When Fe2Zn2OTe3 [C222, no. 21] is calculated with optB86b-vdW, the net magnetic moment is 0.00 μB per formula unit.
We ran r2SCAN+U on AlWO4 (aluminum tungsten oxide) [Cmmm, no. 65] and found that its total spin moment is 0.00 μB per formula unit.